DFT results

When AgHfTeO6 in C2/c is calculated with r2SCAN, the bulk elastic modulus is 82 GPa. When Al$_{8}$Ga$_{3}$La$_{3}$ in No. 71 is calculated with r2SCAN, the bulk elastic modulus is 69 GPa. When ScSbO$_{4}$ in No. 109 is calculated with r2SCAN+rVV10, the bulk elastic modulus is 197 GPa. We ran r2SCAN+U on Ti$_{3}$Mn$_{5}$Ca$_{3}$Sr$_{5}$O$_{24}$ in No. 1 and found that its bulk elastic modulus is 186 GPa. When Cu$_{2}$C$_{3}$S$_{3}$ in No. 2 is calculated with PBEsol, the bulk elastic modulus is 61 GPa. We ran r2SCAN on Pt$_{3}$Fe$_{2}$W in No. 123 and found that its bulk elastic modulus is 242 GPa. When Si$_{2}$Ge$_{2}$N$_{4}$SO in No. 8 (1 + 1 superlattice) is calculated with SevenNet-l3i5 (machine-learned potential), the bulk elastic modulus is 94 GPa. When Ga$_{2}$CuAsS$_{2}$ in No. 119 is calculated with r2SCAN, the bulk elastic modulus is 80 GPa. We ran r2SCAN+rVV10 on Rh$_{2}$S$_{3}$ in No. 60 and found that its bulk elastic modulus is 167 GPa. When Ca$_{3}$B$_{2}$N$_{4}$ in No. 221 is calculated with r2SCAN+rVV10, the bulk elastic modulus is 92 GPa. We ran r2SCAN on Sr2MgPd4Zn3 in P-4m2 and found that its bulk elastic modulus is 76 GPa. When Cs2RbMnO4 in Imm2 is calculated with r2SCAN+U, the bulk elastic modulus is 25 GPa. When InCa$_{4}$Sb in No. 123 is calculated with r2SCAN, the bulk elastic modulus is 31 GPa. We ran r2SCAN on YHfCoAs2 in P63mc and found that its bulk elastic modulus is 121 GPa. We ran r2SCAN+rVV10 on Sn$_{2}$InGeTe$_{4}$ in No. 10 and found that its bulk elastic modulus is 49 GPa. When CsSnSb in P63mc is calculated with r2SCAN+rVV10, the bulk elastic modulus is 25 GPa.